PdPbF6 in R-3m by N12 => wavenumber of the lowest-lying optical phonon at the Brillouin zone centre (negative if imaginary) -43.00 cm^-1, mean high-frequency relative permittivity 3.714, static refractive index n(0) averaged over directions 1.927
NaTi2BrCl8 in C2/c by r2SCAN+U+rVV10 => phonon thermal conductivity κph in the direction where it is highest, from the Boltzmann equation with r2SCAN+U at 300 K 0.81 W/m-K
C16H24N6O8 in P-1, triclinic by HSE06 => calculated Eg 4.98 eV
Nb4O5(100)/tetragonal BaTiO3(110) junction by r2SCAN+rVV10 (remark: this method failed a lab check: work of separation) => interfacial work of separation 2.42 J m-2
NaMnMoO4F in C2/c, monoclinic by r²SCAN => net spin moment 0.00 Bohr magnetons per atom
LiCd2InS4 in I-42m, tetragonal by SevenNet-0 (machine-learned potential) => Hill shear modulus 15.57 GPa, modulus of elasticity (Hill average) 41.60 GPa, C11 52.88 GPa, C12 35.30 GPa, C13 37.03 GPa, C33 57.68 GPa
Ba2ZrSnO6 in Fm-3m, cubic by CHGNet 0.3.0 (machine-learned potential) => compression modulus 127 GPa
C14H12O5S in P-1 by r2SCAN+rVV10 => hole effective mass at 4° from [110] 12 m₀, hole effective mass at 7° from [1−10] 46 m₀
CsIn(HPO4)2 in P2_1/c, monoclinic by r²SCAN => electron effective mass 0.54 m₀
Ti3Ni13 in P-6m2, Co substituting for Ni (next to 8 Ni and 4 Ti), 1 in 39 by optPBE-vdW => electronic DOS in a window of about ±0.4 eV centered on the Fermi energy 1.095 states/eV per atom, spin polarization P close to the Fermi level -18.67 %, total spin moment ms of the cell 5.942 μ_B, largest single-site spin moment (m_max) 0.563 μ_B
RaTeSe2 in Pm, monoclinic by r2SCAN+rVV10 => ratio of absorption cross-section to particle volume for a small sphere suspended in water at wavelengths of 400 to 700 nm 15 μm²/μm³, ratio of absorption cross-section to particle volume for a small sphere suspended in water at wavelengths of 700 to 1350 nm 5.7 μm²/μm³
Sr2Co(BO3)2 in C2/m, monoclinic, for T = 600 K by r2SCAN+U => cubic-to-harmonic force ratio in percent at classical thermal displacements 19, percentage of lattice thermal conductivity from wave-like tunnelling 23
SmPdTl in P-62m, hexagonal by r²SCAN => G 30.9 GPa, modulus of elasticity in tension 83.2 GPa, Poisson ratio 0.34, D_calc 11.2 g/cm3, bulk modulus 89.0 GPa, A^U 0.17
C6H12CaCoO12 in C2/c by r2SCAN+U+rVV10 => shortest H–O bond length 0.97 Å, shortest H–C bond length 1.09 Å, shortest C–O bond length 1.26 Å, shortest Co–O bond length 2.06 Å, shortest Ca–O bond length 2.37 Å
Ga2SnSb in I-42d, tetragonal by r2SCAN+rVV10 => ⟨ε2^inter⟩ (800–2500 nm) 13
LaTaIr in P4/nmm, tetragonal by r²SCAN => R(450 nm) 44 %, R(550 nm) 48 %, R(633 nm) 47 %, R(650 nm) 47 %
BaTe in Pm-3m by r2SCAN and r2SCAN+rVV10 => high-frequency relative permittivity 7.12, phonon contribution to the static permittivity 15.7, optical index n 2.67, linear birefringence 0.000, reflectance R (hν < Eg) 0.207, αel 12.0 Å³ per formula unit; vs measured: BaTe (cubic, Fm-3m): refractive index 2.44 (at 589 nm, 298 K); BaTe (rock-salt, Fm-3m): electronic permittivity 5.66
VPdGa2 in P4/mmm, tetragonal by HSE06 => compression modulus 165 GPa
Hf3Au in Pm-3n, cubic by r²SCAN => R(450 nm) 61 %, R(550 nm) 70 %, R(633 nm) 68 %, R(650 nm) 66 %
orthorhombic zinc monoarsenide by r2SCAN with HSE06 band edges => p-type pinning level above the valence band edge -0.78 eV, n-type Fermi-level limit below the conduction band edge 0.21 eV
TaAuZn4 in P6/mmm by SevenNet-0 (machine-learned potential) => Hill shear modulus 26.30 GPa, modulus of elasticity (Hill average) 74.33 GPa, C11 188.0 GPa, C12 129.9 GPa, C13 103.8 GPa, C33 234.9 GPa
Y5Pt3 (0001) surface in P6_3/mcm, hexagonal, outermost layer half a layer of Y, subsurface Y3Pt3 by r²SCAN => perpendicular relaxation of the outermost yttrium atoms away from the slab's central plane 0.14 Å
NaCuCdS2 in P3m1, trigonal by r²SCAN => absolute value of the nuclear quadrupole coupling constant of copper 62.8 MHz, highest zero-field quadrupole resonance frequency of the Cu nuclei 31.4 MHz, Vzz(Cd) -3.24 ×10²¹ V/m², Cd quadrupolar asymmetry parameter ηQ 0.00
Li3NiCoMnO6 in C2 by r2SCAN+U => electron effective mass along [101] 2.0 m₀, effective mass of electrons along the crystallographic b axis 31 m₀, electron effective mass along [10−1] 33 m₀